Calculated properties

| crystal | space group | theory | result |
|---|---|---|---|
| intermetallic Ba₅Ca | Amm2, No. 38 | DFT-r2SCAN | unit cell volume (12 atoms) 736.3 Å³ |
| cesium praseodymium neptunium selenide (Cs₂Pr₂NpSe₆) | C2/m, No. 12 | r²SCAN+rVV10 | unit cell volume 806.5 Å³; number of formula units Z 2; volume per atom 36.66 Å³ |
| intermetallic ErFe₆Sn₆ | Cmcm, No. 63 | DFT-r2SCAN | unit cell volume 1810 Å³; number of atoms in the cell 104; volume per atom 17.40 Å³ |
| Mg2Cd2TeSe3 | C2 | HSEsol | unit cell volume 454.1 Å³; number of formula units Z 2 |
| α-CdSO₄ | Pmn2₁, No. 31 | DFT-r2SCAN | unit cell volume 146.9 Å³; number of atoms in the cell 12; volume per atom 12.24 Å³ |
| Pt2Ag3 | I4/mmm | MACE-MPA-0 (machine-learned potential) | unit cell volume 168.2 Å³; number of atoms in the cell 10; volume per atom 16.82 Å³ |
| Ag2ZnSiS2Te2 | Fmm2 | MACE-MPA-0 (machine-learned potential) | unit cell volume (Z = 4) 828.0 Å³ |
| C36 Laves phase NbCo₂ | - | PET-OMat-S (machine-learned potential) | unit cell volume (24 atoms) 303.9 Å³ |
| lithium copper arsenide (Li₂CuAs) | P6₃/mmc, No. 194 | r²SCAN+rVV10 | unit cell volume 117.0 Å³; number of formula units Z 2; volume per atom 14.62 Å³ |
| tantalum niobium sulfide (TaNbS₅) | I4mm, No. 107 | DFT-PBEsol | unit cell volume (14 atoms) 469.8 Å³; volume per atom 33.56 Å³ |
| IrRh2Pt | I-4m2 | r²SCAN+SOC | unit cell volume (8 atoms) 113.7 Å³ |
| In6WO12 | R-3 | DFT-PBEsol | unit cell volume (hexagonal axes) 702.2 Å³; number of formula units Z 3; volume per atom 12.32 Å³ |
| C₄H₉NO₄S | Pc, No. 7 | r²SCAN+D3(BJ) | unit cell volume (Z = 2) 352.2 Å³ |
| fcc Sn | - | GFN1-xTB (tight binding) | unit cell volume (4 atoms) 80.61 Å³; volume per atom 20.15 Å³ |
| ordered In₀.₂₅Al₀.₇₅N | Pm, No. 6 | PET-OMAD-S (machine-learned potential) | unit cell volume (8 atoms) 92.99 Å³ |
| Ti3NbCu2 | P4/mmm | PET-OMat-S (machine-learned potential) | unit cell volume (6 atoms) 93.59 Å³ |